Simulation summary

We ran r²SCAN+rVV10 on monoclinic CeAuI$_{5}$ (C2/c) and found that its ΔE$_{hull}$ is 108 meV/atom, its cohesive energy per atom is 3.06 eV per atom, its crystallographic density D$_{x}$ is 5.51 g cm⁻³ and its formation enthalpy with spin-orbit coupling is -0.854 eV per atom.